Simulation summary

ScAlCO [R-3m], temperature: 300, bands: hse06, carriers: holes, doping: 19 / strained cells' stresses (r2SCAN) / longitudinal modulus used as AMSET input: 358 GPa
brownmillerite In2O5Sr2 / strained cells' stresses (r2SCAN) / longitudinal modulus used as AMSET input: 172 GPa
tetradymite (Bi2Te2S) [R-3m], temperature: 600, bands: hse06, carriers: holes, doping: 19 / strained cells' stresses (r2SCAN+rVV10) / longitudinal modulus used as AMSET input: 55 GPa
Sb2SiZn [I-42d, No. 122], temperature: 600, bands: hse06, carriers: holes, doping: 19 / strained cells' stresses (r2SCAN+rVV10) / longitudinal modulus used as AMSET input: 106 GPa
Rb2HgSnTe4 [I-42m] / strained cells' stresses (r2SCAN+rVV10) / longitudinal modulus used as AMSET input: 36 GPa
InSe2Tl [R3m, No. 160], temperature: 300, bands: hse06, carriers: electrons, doping: 19 / strained cells' stresses (r2SCAN) / longitudinal modulus used as AMSET input: 72 GPa
Cd5Te4S [I-4], temperature: 600, bands: hse06, carriers: electrons, doping: 19 / strained cells' stresses (r2SCAN) / longitudinal modulus used as AMSET input: 63 GPa